First-principles data

According to r²SCAN+DMFT at 600 K with a fixed double counting, Fe3Pt (space group Fm-3m) has a magnetic ions' share of the states at the poorer edge of the gap by DMFT, taken as 0 if there is no gap or a wide band sets it of 0.00 % and a mean lasting moment of the Fe atoms by DMFT of 2.34 μB.
At the PBEsol+DMFT at 600 K with a fixed double counting level, V3In (space group Pm-3n) (double counting: fixed, bands: pbesol, kelvin: 600) shows a magnetic ions' share of the states at the poorer edge of the gap by DMFT, taken as 0 if there is no gap or a wide band sets it of 0.00 %.
According to PBEsol+DMFT at 300 K with U = 6 eV and a fixed double counting, Mn5B6 (space group Cmmm) (u: 6.0, double counting: fixed, bands: pbesol, kelvin: 300) has a magnetic ions' share of the states at the poorer edge of the gap by DMFT, taken as 0 if there is no gap or a wide band sets it of 0.00 %.
According to r²SCAN+DMFT at 600 K with a fixed double counting, Co7Al (space group Im-3m) (double counting: fixed, bands: r2scan, kelvin: 600) has a magnetic ions' share of the states at the poorer edge of the gap by DMFT, taken as 0 if there is no gap or a wide band sets it of 0.00 % and a mean lasting moment of the Co atoms by DMFT of 0.83 μB.